DFT results

Formula  Symmetry  Theory  Result
orthorhombic Am4O3Br4  Pmm2, no. 25  r2SCAN+rVV10  unit cell volume (11 atoms) 245.5 Å³; volume per atom 22.32 Å³
monoclinic CsHSe  P2_1/m, no. 11  PBEsol  unit cell volume 194.8 Å³; number of atoms in the cell 6
cubic perovskite CsCaCl3  Pm-3m  r²SCAN  unit cell volume 158.2 Å³; number of formula units Z 1
monoclinic Ba4CaMgSi8B4O28  Cm, no. 8  PBE0  unit cell volume 1208 Å³; number of atoms in the cell 92; volume per atom 13.13 Å³
monoclinic Na2BiInSe4  P2/m, no. 10  r2SCAN+rVV10+SOC  unit cell volume 201.2 Å³; number of atoms in the cell 8
Y2Ga2Si  C2/m  r²SCAN  unit cell volume (Z = 4) 426.4 Å³
tetragonal PtPdSi  P4/nmm, no. 129  PBEsol  unit cell volume (Z = 2) 86.04 Å³
trigonal InAsAl2P4  P3m1, no. 156  PET-MAD-S 1.6 (machine-learned potential)  unit cell volume 177.8 Å³; number of atoms in the cell 8
TlCaF3  R3c  r²SCAN  unit cell volume (hexagonal axes) 523.8 Å³; number of atoms in the cell 30
orthorhombic LiO3  Fdd2, no. 43  r²SCAN  unit cell volume (Z = 8) 333.1 Å³
tetragonal NbVCrCo  I4/mmm, no. 139  PET-OMat-S (machine-learned potential)  unit cell volume 216.0 Å³; number of atoms in the cell 16
InIrO4  P21/c  r²SCAN  unit cell volume 141.0 Å³; number of formula units Z 2; volume per atom 11.75 Å³